Computed values

According to r2SCAN+rVV10, C17H13F3O2S (space group P-1, triclinic) has an electrons per atom (filled shells, S 3p) of 3.9, a band centre from the valence band top (filled shells, S 3p) of -2.71 eV, an electrons per atom (filled shells, F 2p) of 5.2 and a band centre from the valence band top (filled shells, F 2p) of -6.12 eV.
At the r2SCAN+rVV10 level, ordered La3PTe0.5S1.5 (space group C2/m, monoclinic) shows an electrons per atom (filled shells, La 5d) of 2.0, an electrons per atom (filled shells, La 4f) of 0.2, a band centre from the Fermi level (filled shells, La 4f) of -2.45 eV, an electrons per atom (filled shells, P 3p) of 3.8, a band centre from the Fermi level (filled shells, P 3p) of -2.67 eV and an electrons per atom (filled shells, Te 5s) of 1.5.
At the r2SCAN+U level, MoNa5O5 (space group C2/m, monoclinic) shows an electrons per atom (filled shells, Mo 4d) of 3.6, a band centre from the valence band top (filled shells, Mo 4d) of -4.59 eV, an electrons per atom (filled shells, O 2p) of 5.1 and a band centre from the valence band top (filled shells, O 2p) of -3.02 eV.
At the r2SCAN+rVV10 level, C12H12BrIO2 (space group P-1, triclinic) shows an electrons per atom (filled shells, C 2p) of 2.8, a band centre from the valence band top (filled shells, C 2p) of -4.47 eV, an electrons per atom (filled shells, H 1s) of 0.7, a band centre from the valence band top (filled shells, H 1s) of -5.32 eV, an electrons per atom (filled shells, O 2p) of 4.5 and a band centre from the valence band top (filled shells, O 2p) of -3.60 eV.
According to r2SCAN+rVV10, AlLa2SrN (space group P4/mmm, tetragonal) has an electrons per atom (filled shells, La 5d) of 1.9, a band centre from the Fermi level (filled shells, La 5d) of -1.62 eV, an electrons per atom (filled shells, La 4f) of 0.2, a band centre from the Fermi level (filled shells, La 4f) of -1.69 eV, an electrons per atom (filled shells, Al 3p) of 2.6 and a band centre from the Fermi level (filled shells, Al 3p) of -0.74 eV.
According to r2SCAN+rVV10, monoclinic H6TeO6 has an electrons per atom (filled shells, H 1s) of 0.3, a band centre from the valence band top (filled shells, H 1s) of -5.85 eV, an electrons per atom (filled shells, Te 5s) of 0.7, a band centre from the valence band top (filled shells, Te 5s) of -10.07 eV, an electrons per atom (filled shells, Te 5p) of 1.4 and a band centre from the valence band top (filled shells, Te 5p) of -5.71 eV.
At the r2SCAN+U level, NiMgP2O7 (space group P-1, triclinic) shows an electrons per atom (filled shells, Ni 3d) of 8.2, a band centre from the valence band top (filled shells, Ni 3d) of -2.43 eV, an electrons per atom (filled shells, P 3p) of 1.1, a band centre from the valence band top (filled shells, P 3p) of -5.61 eV, an electrons per atom (filled shells, O 2p) of 5.1 and a band centre from the valence band top (filled shells, O 2p) of -3.14 eV.
According to DFT-r2SCAN, IrUGe (space group Pnma, orthorhombic) has an electrons per atom (filled shells, U 6d) of 2.8, a band centre from the Fermi level (filled shells, U 6d) of -3.39 eV, an electrons per atom (filled shells, U 5f) of 2.9, a band centre from the Fermi level (filled shells, U 5f) of -0.99 eV, an electrons per atom (filled shells, Ir 5d) of 7.8 and a band centre from the Fermi level (filled shells, Ir 5d) of -3.25 eV.
According to DFT-r2SCAN, Y5In4 (space group P63/mcm) has an electrons per atom (filled shells, Y 4d) of 2.0, a band centre from the Fermi level (filled shells, Y 4d) of -1.62 eV, an electrons per atom (filled shells, In 5s) of 1.2, a band centre from the Fermi level (filled shells, In 5s) of -5.57 eV, an electrons per atom (filled shells, In 5p) of 2.3 and a band centre from the Fermi level (filled shells, In 5p) of -1.70 eV.
According to r2SCAN+U, PuFeCd2O6 (space group R-3, rhombohedral) has an electrons per atom (filled shells, Cd 4d) of 9.9, a band centre from the valence band top (filled shells, Cd 4d) of -7.13 eV, an electrons per atom (filled shells, Fe 3d) of 5.6, a band centre from the valence band top (filled shells, Fe 3d) of -5.97 eV, an electrons per atom (filled shells, Pu 6d) of 1.7 and a band centre from the valence band top (filled shells, Pu 6d) of -3.71 eV.
According to r2SCAN+rVV10, (C6H8N4)Cl2 (space group C2/m, monoclinic) has an electrons per atom (filled shells, C 2p) of 2.6, a band centre from the valence band top (filled shells, C 2p) of -5.68 eV, an electrons per atom (filled shells, H 1s) of 0.6, a band centre from the valence band top (filled shells, H 1s) of -7.39 eV, an electrons per atom (filled shells, N 2p) of 3.6 and a band centre from the valence band top (filled shells, N 2p) of -6.75 eV.
According to DFT-r2SCAN, Hf3Fe2Ga4 (space group C2/m) has an electrons per atom (filled shells, Ga 4p) of 2.4 and a band centre from the Fermi level (filled shells, Ga 4p) of -3.17 eV.